DFT results

1. tetragonal strontium tungsten oxide in I4₁/amd: r2SCAN unit cell volume (Z = 4) 405.8 Å³